| Crystal | Symmetry | Case | Functional | Remark | Result |
|---|---|---|---|---|---|
| RhCuAl₂ | P4/mmm | - | PBEsol | - | D(E) averaged from about 0.2 eV below to about 0.2 eV above E_F 0.357 states/eV per atom; average Fermi velocity 7.097 10⁵ m/s; polycrystalline shear modulus in the Voigt-Reuss-Hill approximation 61.91 GPa; VRH-averaged elastic modulus E 165.8 GPa; free-carrier plasma energy averaged over all directions 6.436 eV; Drude plasma frequency for light polarized in the basal plane 6.941 eV |
| ZnC2O4 | P21/c | F on O's site, site 4e at 0.2 0.2 0.82, in the growth that favours it most | r²SCAN with HSE06 band edges | further charges may be stable | midgap formation energy 1.77 eV |
| LaYCu2GeSi | P3m1 | - | r2SCAN | - | reflectance dip wavelength 450 nm; dip reflectivity R_dip 35 % |
| Nb4Cr3Ru | Pmmm | - | r2SCAN | - | interband ε_2 at 3 eV 27; interband ε_2 at 5 eV 17 |
| BaHf(PO4)2 | C2/m | N on O's site, site 8j at 0.03 0.26 0.31, in the growth that favours it most | r²SCAN with HSE06 band edges | - | midgap formation energy 1.54 eV |
| CuPd₂Sn | Fm3̄m | on the lattice of HfPd2Sn | PBEsol | - | lowest Γ-point phonon frequency excluding acoustic modes (imaginary reported as negative) 69.44 cm^-1 |
| La₅AgAu₄ | P4/mmm | - | r2SCAN | - | zz component of the Ag electric-field-gradient tensor in its principal axis system 1.23 ×10²¹ V/m²; electric field gradient asymmetry η at the silver nucleus 0.00 |
| Mg5ZnO6 | C2/m | - | r2SCAN | - | electron DOS mass m_de 0.35 m₀; effective density of states in the conduction band at 300 K 5.3e+18 per cm³; energy of the next conduction band above the lowest one 3.48 eV; effective hole mass 1.5 m₀; m_h* (DOS) 2.0 m₀; effective density of states in the valence band at 300 K 7.3e+19 per cm³ |
| SrCoRhAs₂ | I4̄m2 | - | r2SCAN | - | worst-axis ρ_0λ 32.8 ×10⁻¹⁶ Ω m² |
| ScAl₃C₃ | P6₃/mmc | Al_C defect, site 4f at 1/3 2/3 0.09 | r²SCAN with HSE06 band edges | further charges may be stable | (-/0) acceptor level above the valence band 0.71 eV; (-/0) acceptor level below the conduction band 0.03 eV |
| BiRuO₄ | Pc | - | r²SCAN shifted to the HSE06 gap | - | calculated optical absorption onset relative to E_g 0.16 eV; direct absorption edge (α = 10 μm⁻¹) 1.50 eV; direct optical absorption coefficient α at λ = 589 nm 50 per μm; η_max of an ideal 0.5 μm thick solar cell (direct transitions only) 28.0 % |
| CoCu | Amm2 | - | PBEsol | doubtful | crystal density 9.362 g/cm³; nearest-neighbor distance averaged over all atoms 2.453 Å; mean Cu-site bond distance (CN = 12) 2.489 Å |
| a-SiBC (atomic ratio Si:B:C = 15:16:69, ρ = 2.917 g/cm³) | - | - | r²SCAN+rVV10 | a learned potential made the glass | phonon heat capacity C_v(100 K) in the harmonic approximation 0.123 J/g·K; phonon heat capacity C_v(150 K) in the harmonic approximation 0.277 J/g·K; phonon heat capacity C_v(200 K) in the harmonic approximation 0.448 J/g·K; phonon heat capacity C_v(250 K) in the harmonic approximation 0.615 J/g·K; phonon heat capacity C_v(300 K) in the harmonic approximation 0.769 J/g·K; phonon heat capacity C_v(400 K) in the harmonic approximation 1.02 J/g·K |
| Cd₂OS | Cm | hole-type charge carriers | HSE06 with spin–orbit coupling | - | thermopower S with 1e+18 carriers/cm³ at 600 K 680 μV/K; thermopower S with 1e+19 carriers/cm³ at 600 K 482 μV/K; thermopower S with 1e+20 carriers/cm³ at 600 K 284 μV/K; thermopower S with 1e+21 carriers/cm³ at 600 K 93 μV/K |
| BaYCuTe₃ | Cmcm | - | r²SCAN+rVV10 | - | vibrational free energy at 50 K 18 meV per atom; vibrational free energy at 100 K 10 meV per atom; vibrational free energy at 200 K -19 meV per atom; vibrational free energy at 298 K -60 meV per atom; vibrational free energy at 600 K -231 meV per atom; vibrational free energy at 1000 K -518 meV per atom |
| ordered PbSe₀.₂Te₀.₈ | R3̄m | - | SevenNet-0 (machine-learned potential) | - | polycrystalline shear modulus in the Voigt-Reuss-Hill approximation 20.71 GPa; VRH-averaged elastic modulus E 52.69 GPa; second-order elastic constant C11 64.77 GPa; second-order elastic constant C12 20.33 GPa; second-order elastic constant C13 30.52 GPa; second-order elastic constant C33 54.77 GPa |
| SrGeP | P4/nmm | - | r²SCAN+rVV10 | - | zz component of the Sr electric-field-gradient tensor in its principal axis system 5.83 ×10²¹ V/m²; electric field gradient asymmetry η at the strontium nucleus 0.00; size of the Sr NMR quadrupolar coupling C_Q 43.0 MHz; highest pure quadrupole resonance frequency of strontium 7.17 MHz; zz component of the Ge electric-field-gradient tensor in its principal axis system -19.0 ×10²¹ V/m²; electric field gradient asymmetry η at the germanium nucleus 0.00 |
| Y₄V₂Zn₃C₃ | C2/c | - | r2SCAN | - | density of electronic states at ε_F 0.41 per eV per atom |
| YPd12In3 | P4/mmm | - | r2SCAN | - | calculated E_gap 0.00 eV |
| Nd₃FeGaS₇ | P6₃ | - | r2SCAN | - | magnetic ordering temperature in the mean-field approximation with 4f moments omitted 283 K; Curie-Weiss temperature Θ_CW (4f moments not included) -288 K; magnon band width 37 meV |
| Zr₂HfS₂Se₄ | P3m1 | - | r²SCAN+rVV10 | - | crystal density 5.571 g/cm³; nearest-neighbor distance averaged over all atoms 2.627 Å; unit-cell edge length a 3.736 Å; lattice constant c 18.27 Å; mean Hf-site bond distance (CN = 6) 2.613 Å |
| PbGaIO₆ | P312 | - | r²SCAN shifted to the HSE06 gap | - | direct absorption edge (α = 1 μm⁻¹) 3.54 eV; calculated optical absorption onset relative to E_g 0.39 eV; direct absorption edge (α = 10 μm⁻¹) 3.95 eV; direct optical absorption coefficient α at λ = 589 nm 0.00 per μm; η_max of an ideal 0.5 μm thick solar cell (direct transitions only) 1.0 % |
| a-HfAlNbOx (Hf:Al:Nb = 53:39:8) | - | - | r²SCAN+rVV10 | a learned potential made the glass | mass per unit volume 6.974 g/cm³; modulus of elasticity in tension 141.476 GPa; average number of nearest neighbors per cation 5.673; average bond length 2.004 Å; E_form -3.467 eV atom⁻¹ |
| CaPt₂Zn₉ | I4₁/amd | - | r2SCAN | - | enthalpy of formation -0.42 eV atom⁻¹ |
| kagome-staircase Ni₃V₂O₈ | - | - | HSE06 | - | enthalpy of formation -2.03 eV atom⁻¹ |
| MgLaGe₂ | P4/mmm | on the lattice of MgLaSn2 | optPBE-vdW | - | lowest Γ-point phonon frequency excluding acoustic modes (imaginary reported as negative) -63.13 cm^-1 |
| Ca₂AgGeSi₂ | Fmmm | - | r2SCAN | - | zz component of the Si electric-field-gradient tensor in its principal axis system 1.68 ×10²¹ V/m²; electric field gradient asymmetry η at the silicon nucleus 0.84 |
| Rb2CaMgSb2 | P-4m2 | - | r2SCAN | doubtful | hole effective mass m_h* harmonically averaged over directions 0.888 m₀ |
| RbCo₂MnBr₈ | R3̄ | - | r²SCAN+U+rVV10 | - | saturation magnetization 0.067 T; DOS spin polarization at E_F -96 % |
| SrScPd₂Al | I4̄m2 | - | rVV10 | - | volume 22.4 Å^3/atom |
| La2Au4Al3 | Cmce | - | r2SCAN | - | interband ε_2 at 0.5 eV 101; interband ε_2 at 0.75 eV 76; interband ε_2 at 1 eV 48; interband ε_2 at 1.25 eV 39; interband ε_2 at 1.5 eV 31; interband ε_2 at 2 eV 20 |
| Y2GeNbN5 | Cmc21 | - | r2SCAN | - | electron effective mass along the a axis 0.22 m₀; electron effective mass along c 0.88 m₀; effective mass of electrons along the crystallographic b axis 1.3 m₀ |